Computed values

Crystal & Symmetry & Functional & Result \\
\hline
HgPdMgCa$_{2}$ & #44 & PET-OMat-S (machine-learned potential) & unit cell volume (10 atoms) 255.9 Å³; volume per atom 25.59 Å³ \\
BeNaKGeBr$_{6}$ & #146 & r²SCAN & unit cell volume (hexagonal axes, 30 atoms) 991.4 Å³ \\
Au$_{6}$RbCsSe$_{4}$ & #8 & PBEsol & unit cell volume 589.5 Å³; number of formula units Z 2 \\
TaI2Cl2 & Immm & r²SCAN+rVV10 & unit cell volume (20 atoms) 602.6 Å³; volume per atom 30.13 Å³ \\
SnRh & #12 & PET-MAD-S 1.6 (machine-learned potential) & unit cell volume 138.1 Å³; number of atoms in the cell 8; volume per atom 17.27 Å³ \\
indium(II) selenide (InSe) & #194 & PBE+D3(BJ) & unit cell volume 100.1 Å³; number of atoms in the cell 4 \\
SnZnCaN$_{2}$ & #61 & r²SCAN & unit cell volume (40 atoms) 586.8 Å³ \\
CuKP & #194 & r²SCAN & unit cell volume (6 atoms) 135.4 Å³ \\
SnNi$_{5}$P & #123 & HSE06 & unit cell volume (7 atoms) 84.43 Å³ \\
Pt$_{3}$Ni$_{2}$ & #83 & r²SCAN & unit cell volume (10 atoms) 136.3 Å³ \\
Cd$_{6}$As$_{3}$Sb & #166 & MACE-MPA-0 (machine-learned potential) & unit cell volume (hexagonal axes) 843.8 Å³; number of formula units Z 3; volume per atom 28.13 Å³ \\
Al$_{6}$Ni$_{3}$Pt & #156 & MACE-MPA-0 (machine-learned potential) & unit cell volume 144.9 Å³; number of formula units Z 1 \\